Computed values

Formula  Symmetry  Theory  Result
triclinic Ni8GaP2  P-1, #2  DFT-r2SCAN  Drude plasma energy ħΩ_p 3.27 eV; rms Fermi velocity ⟨v_F²⟩^(1/2) 2.76 ×10⁵ m/s; interconnect figure of merit ρλ 13.4 ×10⁻¹⁶ Ω m²; minimum unscreened plasma frequency 2.64 eV; plasma frequency along the direction where it is highest 3.96 eV; resistivity–mean free path product along the best axis 9.35 ×10⁻¹⁶ Ω m²
orthorhombic Hf2TiN2  Pnma, #62  DFT-r2SCAN  Drude plasma energy ħΩ_p 3.00 eV; rms Fermi velocity ⟨v_F²⟩^(1/2) 3.66 ×10⁵ m/s; interconnect figure of merit ρλ 22.9 ×10⁻¹⁶ Ω m²; minimum unscreened plasma frequency 2.29 eV; plasma frequency along the direction where it is highest 3.41 eV; resistivity–mean free path product along the best axis 17.9 ×10⁻¹⁶ Ω m²
orthorhombic Zr2ZnSi  Amm2, #38  DFT-r2SCAN  Drude plasma energy ħΩ_p 3.88 eV; rms Fermi velocity ⟨v_F²⟩^(1/2) 4.37 ×10⁵ m/s; interconnect figure of merit ρλ 14.4 ×10⁻¹⁶ Ω m²; minimum unscreened plasma frequency 3.16 eV; plasma frequency along the direction where it is highest 4.91 eV; resistivity–mean free path product along the best axis 8.66 ×10⁻¹⁶ Ω m²
cubic AgMn4S8  F-43m, #216  DFT-r2SCAN  Drude plasma energy ħΩ_p 2.05 eV; rms Fermi velocity ⟨v_F²⟩^(1/2) 3.03 ×10⁵ m/s; interconnect figure of merit ρλ 37.0 ×10⁻¹⁶ Ω m²; degree of transport spin polarisation 100 %